Au4SnSb (C2/m)
functional: r2SCAN
C_abs/V of a small sphere in water (400–700 nm): 11 μm²/μm³
C_abs/V of a small sphere in water (700–1350 nm): 2.0 μm²/μm³

Ba2CuAg3Sb4 (P-4m2)
functional: r2SCAN+rVV10
C_abs/V of a small sphere in water (400–700 nm): 13 μm²/μm³
C_abs/V of a small sphere in water (700–1350 nm): 11 μm²/μm³

Y2Ir3Ge4 (Cmce)
functional: r2SCAN
C_abs/V of a small sphere in water (400–700 nm): 15 μm²/μm³
C_abs/V of a small sphere in water (700–1350 nm): 5.7 μm²/μm³

SrPt2Ge2 (P4/nmm)
functional: r2SCAN
C_abs/V of a small sphere in water (400–700 nm): 30 μm²/μm³
C_abs/V of a small sphere in water (700–1350 nm): 4.5 μm²/μm³

SrAgAuZn2 (Imm2)
functional: r2SCAN
C_abs/V of a small sphere in water (400–700 nm): 24 μm²/μm³
C_abs/V of a small sphere in water (700–1350 nm): 3.3 μm²/μm³

Pt8Zn (I4/mmm)
functional: r2SCAN
C_abs/V of a small sphere in water (400–700 nm): 13 μm²/μm³
C_abs/V of a small sphere in water (700–1350 nm): 2.5 μm²/μm³

Zr6Pt2P (P-62m)
functional: r2SCAN
C_abs/V of a small sphere in water (400–700 nm): 18 μm²/μm³
C_abs/V of a small sphere in water (700–1350 nm): 4.4 μm²/μm³

MnRh3Al2 (P4/mmm)
functional: r2SCAN
C_abs/V of a small sphere in water (400–700 nm): 18 μm²/μm³
C_abs/V of a small sphere in water (700–1350 nm): 5.3 μm²/μm³